Calculated properties

When SrMg3C4O12 (R32, no. 155) (at T = 300 K) is calculated with DFT (r2SCAN), the third-order anharmonic force in classically sampled thermal configurations as a percent of the harmonic force is 13.